Computed values

In2Ga3P3Te2Se (space group Pmm2) / PBEsol / volume of the unit cell (Z = 1): 277.6 Å³
CaAuAl4Ge2 (space group R-3m) / HSE06 / volume of the unit cell (hexagonal axes): 488.6 Å³ / number of atoms in the cell: 24
CoB (space group Pnma) / PET-MAD-S 1.6 (machine-learned potential) / volume of the unit cell: 60.24 Å³ / number of formula units Z: 4 / volume per atom: 7.530 Å³
Mn5F14 (space group P-1) / r²SCAN+U / volume of the unit cell: 246.8 Å³ / number of formula units Z: 1
Pd2CdCu3 (space group P4/mmm) / HISS / volume of the unit cell (6 atoms): 85.88 Å³ / volume per atom: 14.31 Å³
Cs2KNaOI2 (space group Immm) / PBEsol / volume of the unit cell (14 atoms): 512.4 Å³ / volume per atom: 36.60 Å³
OsTa3S6 (space group P6_322) / r2SCAN / volume of the unit cell (Z = 2): 341.4 Å³ / volume per atom: 17.07 Å³
W3MoRu2 (space group P4/mmm) / r2SCAN / volume of the unit cell: 91.16 Å³ / number of formula units Z: 1
Sc2O3 (space group C2/m) / r²SCAN+rVV10 / volume of the unit cell (20 atoms): 238.6 Å³
Sn(SeO4)2 (space group C2/c) / r²SCAN+rVV10 / volume of the unit cell: 627.0 Å³ / number of atoms in the cell: 44
CsRbCaFI3 (space group Imm2) / PBEsol / volume of the unit cell: 537.4 Å³ / number of atoms in the cell: 14 / volume per atom: 38.38 Å³
Pb2AlNbO6 (space group I4/m) / Hartree-Fock / volume of the unit cell (Z = 2): 243.6 Å³ / volume per atom: 12.18 Å³
CsNaH2O2 (space group Pm) / PBE+D4 / volume of the unit cell: 114.0 Å³ / number of formula units Z: 1
PaCoSn (space group F-43m) / r2SCAN / volume of the unit cell (12 atoms): 255.5 Å³
La3As4 (space group P-1) / r²SCAN+rVV10 / volume of the unit cell: 2007 Å³ / number of formula units Z: 10
CmPS3 (space group P2_1/c) / r²SCAN+rVV10 / volume of the unit cell: 447.8 Å³ / number of atoms in the cell: 20
Mg5CdBi4 (space group R3m) / r2SCAN / volume of the unit cell (hexagonal axes): 1747 Å³ / number of formula units Z: 6
Ag2CdGeTe2Se2 (space group C2) / PBEsol / volume of the unit cell (Z = 2): 452.3 Å³ / volume per atom: 28.27 Å³
Sr2MnSbO6 (space group I4/m) / r²SCAN+U / volume of the unit cell (Z = 2): 249.8 Å³ / volume per atom: 12.49 Å³
MgZr6Zn2 (space group C2/m) / r2SCAN / volume of the unit cell (Z = 2): 376.9 Å³
Na3BaSr2P3 (space group Amm2) / PBE+D3 / volume of the unit cell: 473.9 Å³ / number of atoms in the cell: 18
Cu2HgGeSSe3 (space group Cm) / r2SCAN / volume of the unit cell: 357.5 Å³ / number of formula units Z: 2
Pt2Al (space group Fm-3m) / HSE12s / volume of the unit cell (Z = 4): 189.7 Å³
La2Au3Al5 (space group Ibam) / r2SCAN / volume of the unit cell (Z = 4): 830.0 Å³ / volume per atom: 20.75 Å³
SiGe5 (space group P3m1) / MACE-MPA-0 (machine-learned potential) / volume of the unit cell (6 atoms): 136.7 Å³ / volume per atom: 22.79 Å³
CaSnTe2 (space group P4/mmm) / PBEsol / volume of the unit cell: 124.7 Å³ / number of atoms in the cell: 4
KNa3Ba4Mg4Ga4Se16 (space group C2) / r2SCAN / volume of the unit cell: 1784 Å³ / number of formula units Z: 2 / volume per atom: 27.87 Å³
Bi3SbO8 (space group P-1) / r2SCAN / volume of the unit cell: 164.6 Å³ / number of formula units Z: 1
PrLi2In (space group Fm-3m) / PBEsol / volume of the unit cell: 334.4 Å³ / number of atoms in the cell: 16 / volume per atom: 20.90 Å³
HfSiC2 (space group Pm) / PET-OMat-S (machine-learned potential) / volume of the unit cell (20 atoms): 235.9 Å³
Cu7Zn2 (space group P-62m) / r2SCAN / volume of the unit cell (9 atoms): 107.5 Å³
Mo2S3Se (space group Pmm2) / GFN1-xTB (tight binding) (remark: doubtful: it relaxed to a cell whose proportions differ from the given one's by over 8%) / volume of the unit cell: 221.6 Å³ / number of formula units Z: 2